Calculated properties

Ba1 Cu2 Li2 P2 (R-3m) | r²SCAN | imaginary part of the dielectric constant due to interband transitions at 3 eV 8.4 | imaginary part of the dielectric constant due to interband transitions at 5 eV 8.4
Ba2 Bi3 Ca1 Pt4 (P-4m2) | r2SCAN+rVV10 | abs(C_Q) for Ca 2.95 MHz | highest pure quadrupole resonance frequency of calcium 0.633 MHz
F-43m BN(100) on Pm-3m BaZrO3(100) | r2SCAN+rVV10 with HSE06 band edges | valence band lineup (BN measured from BaZrO3) 1.57 eV | conduction band lineup (BN measured from BaZrO3) 2.68 eV
Mo2 O11 V2 (R-3m) | r2SCAN+rVV10 | calculated E_g (direct) 0.95 eV
F7 K1 Sc2 (Cmmm), vacant potassium site (Va_K) | r2SCAN with HSE06 band edges (remark: further charges may be stable) | acceptor ionization energy (0/-1) 2.54 eV | (0/-1) CTL below the CBM 5.80 eV
C1 In1 Ti1 V1 (P-3m1), tin substitutional on indium (Sn_In), substitution level 1/8 | r²SCAN | average DOS within approximately ±0.4 eV of the Fermi level 0.527 states/eV per atom
Sr4CaFe2O6S2 (P-4m2) | r2SCAN shifted to the HSE06 gap | long-wavelength refractive index 2.03 | clamped-ion dielectric permittivity ε(∞) 4.12 | real part of the complex refractive index at 589 nm 2.10 | birefringence Δn at long wavelengths 0.063 | birefringence at 589 nm 0.091 | Abbe number V_d 19
Al2 Sb2 Y5 (Cmce) | r2SCAN+rVV10 | d(log moment)/d(log volume) 1.43 | bulk modulus 65.7 GPa
Ca1 I6 Pu1 (R-3) | r2SCAN+rVV10 | density of states effective mass for electrons 3.8 m_e | 300 K effective density of conduction-band states N_C 1.8e+20 cm^-3 | CB1–CB2 separation within the CBM spin channel 0.17 eV | spin splitting between the conduction band edges 1.56 eV | effective mass of a hole (m*_h) 2.8 m_e | density of states effective mass of holes 2.6 m_e
Ca1 Ni3 Si2 (P6/mmm), zirconium substitutional on calcium (Zr_Ca), substitution level 1/6 | HSE06 | average DOS within approximately ±0.4 eV of the Fermi level 0.441 states/eV per atom
Fm-3m Cu(111)/C2/m In2Ge2O7(010) interface | r2SCAN+rVV10 (remark: this method failed a lab check: work of separation) | W_sep 1.55 J/m^2
Se3 U1 V1 (Pnma), at T = 600 K | r²SCAN | wavenumber below which modes carry 50% of the heat in a polycrystal with 100 nm grains 48 cm⁻¹ | wavenumber below which modes carry 90% of the heat in a polycrystal with 100 nm grains 143 cm⁻¹
As1 Cs2 Na1 S4 (C2/m) | r2SCAN+rVV10 | convex hull distance ΔE_hull 10 meV/atom | E_coh 3.30 eV/atom | crystal density 3.30 g cm⁻³
Mg2GeO4 (Fd-3m), +2.4% uniaxial strain along [001] | PET-OMAD-S (machine-learned potential) | strain energy E_s 3.776 meV/atom | uniaxial stress σ (positive in tension) 4.897 GPa
amorphous Ag15Ge9Te56S20 | r2SCAN+rVV10 (remark: a learned potential made the glass; this method failed its lab check; its conductivities tend to be low) | Allen-Feldman thermal conductivity at 600 K 0.153 W/m-K
Al2 C1 Fe2 Y2 (C2/m) | r²SCAN | mean Bader atomic volume of yttrium 15.6 Å^3 | mean Bader atomic volume of iron 17.8 Å^3 | mean Bader atomic volume of aluminum 20.1 Å^3 | mean Bader atomic volume of carbon 14.1 Å^3
GaTeSe2 (P1) | r2SCAN+rVV10 | calculated direct band gap with SOC 0.92 eV
Ba4 Bi3 K1 O1 (I4/mcm) | r²SCAN | net magnetization 0.00 Bohr magnetons per atom
Na3 Pu1 S6 V2 (C2/m) | r²SCAN | effective mass of electrons 15.00 m_e
Ta2NbW5 (Pmm2) | r²SCAN | average DOS within approximately ±0.2 eV of the Fermi level 0.769 states/eV per atom
hafnium zirconate (Pc), complex formed by a gallium substitutional on hafnium and a tungsten substitutional on hafnium (Ga_Hf–W_Hf), ordered alloy | HSE06 (remark: a level of Ga_Hf–W_Hf may be missing) | total magnetic moment in charge state +2 1 Bohr magnetons | total magnetic moment in charge state +1 0 Bohr magnetons | total magnetic moment in charge state 0 1 Bohr magnetons | total magnetic moment in charge state -1 2 Bohr magnetons | total magnetic moment in charge state -2 3 Bohr magnetons
Cu5 Pt5 Y2 (Pmmm) | mBEEF | average DOS within approximately ±0.4 eV of the Fermi level 0.388 states/eV per atom
Ir1 Sn2 Sr1 (P2_1/m), recoil-free γ-ray resonance absorption by tin-119 | r²SCAN | mean isomer shift δ with respect to CaSnO3 or SnO2 1.82 mm/s
half-Heusler TmNiSb | r²SCAN | Kurtz–Perry effective second-harmonic generation coefficient d_KP 171 pm/V | largest second-harmonic generation d coefficient for all-parallel polarisations 233 pm/V | index of refraction (n) 4.064 | nonlinear optical Miller delta δ_M 0.046 pm/V
Al3 Ca3 Cu1 Ge2 (P-62m) | r²SCAN | volume-specific absorption cross-section σ_abs/V of a small sphere in H₂O (400–700 nm) 14 μm²/μm³ | volume-specific absorption cross-section σ_abs/V of a small sphere in H₂O (700–1350 nm) 3.7 μm²/μm³
Cu5 Sn1 (C2) | r²SCAN | E_form 0.05 eV/atom
CaO2 (Pna21) | r²SCAN | one-dimensional rms displacement of Ca atoms at 298 K 0.078 angstrom | one-dimensional rms displacement of O atoms at 298 K 0.089 angstrom
Bi4SiSe7 (P-3m1), electrons | HSE06 + SOC | Seebeck coefficient at 600 K and a carrier concentration of 1e+18 cm⁻³ -171 μV/K | Seebeck coefficient at 600 K and a carrier concentration of 1e+19 cm⁻³ -180 μV/K | Seebeck coefficient at 600 K and a carrier concentration of 1e+20 cm⁻³ -81 μV/K
Co1 Cu1 Ga1 O4 (Imma) | r2SCAN+U | shear elastic modulus 75.3 GPa | elastic modulus (E) 200 GPa | lateral contraction ratio ν 0.33 | crystal density 5.94 g cm⁻³ | bulk modulus 191 GPa | universal elastic anisotropy index 0.62
Na1 O4 Ta1 Tl2 (Cm) | PBEsol | static ε_r 15.1
PtGa2Br8 (C2/m) | r2SCAN+rVV10 | effective mass of electrons 5.40 m_e
Ag1 Ga1 Mg3 (C2/m) | r²SCAN | Fermi-level DOS projected onto Ag 4d orbitals (per eV per Ag atom) 0.033 | Fermi-level DOS projected onto Ga 4s orbitals (per eV per Ga atom) 0.11 | Fermi-level DOS projected onto Ga 4p orbitals (per eV per Ga atom) 0.46